GaSiS3 (space group P-31m) | r²SCAN+rVV10, harmonic | ratio of the frequencies just above and just below the lowest phonon gap in r2SCAN (1 for a gapless spectrum) 1.15 | zero-point energy (r2SCAN) 48.5 meV atom⁻¹ | r2SCAN phonon entropy S_ph(298 K) 127.5 J/(mol K)